Computed values

Formula; Symmetry; Theory; Conventional cell volume [Å³]; Number of atoms in the cell
HfNb2Ir9; P-3m1; PBEsol; 177.2; 12
KAlH4; I41/amd; HSE06; 373.9; 24